Calculated properties

With r2SCAN, we obtain for monoclinic FrAg2CuS2 (space group C2/m) a formation enthalpy of -0.6 eV per atom. Calculations on orthorhombic Y2ScNi (space group Pnma) with r2SCAN yield a spectral reflectance R(λ) at 450 nm of 53 %, a spectral reflectance R(λ) at 550 nm of 51 %, a spectral reflectance R(λ) at 633 nm of 52 % and a spectral reflectance R(λ) at 650 nm of 52 %. With HSE06, we obtain for rhombohedral MgLa2ZrO6 (space group R-3) (at the lattice parameters of MgLa2TiO6) a lowest q = 0 optical phonon frequency ν_opt (minus sign if imaginary) of -62.71 cm⁻¹. Calculations on tetragonal ZnIn2GeN4 (space group I-42m) with r2SCAN yield a theoretical Eg^dir of 0.76 eV. Calculations on MgZn3Te4 (space group P-4m2) with r2SCAN yield a mh* (harmonic average over directions) of 0.284 m0. With Boltzmann equation in r2SCAN, we obtain for rhombohedral ZnIn2SnO6 (space group R3) a relative coherence contribution to the lattice thermal conductivity at room temperature (r2SCAN) of 4.32 %, a κL,max/κL,min at room temperature (r2SCAN, BTE) of 1.05, a smallest principal value of the lattice thermal conductivity tensor at room temperature from the Boltzmann transport equation with r²SCAN of 6.70 W/(m K), a mean phonon Γ/ω (r2SCAN, 300 K) of 2.1 % and an average lattice thermal conductivity at room temperature from the Boltzmann transport equation with r2SCAN of 6.92 W/(m K). With HSE06+SOC, we obtain for rhombohedral ordered Na0.5Li2.5Sn2 (space group R3m) an undoped Seebeck coefficient at room temperature in the density-of-states scattering model of -2 μV/K, an undoped Seebeck coefficient at 600 K in the density-of-states scattering model of -11 μV/K and an undoped Seebeck coefficient at 900 K in the density-of-states scattering model of -22 μV/K. With r2SCAN, we obtain for tetragonal BaSr3Nb4O12 (space group P4/mmm) an atomic volume of 13 Å³ per atom.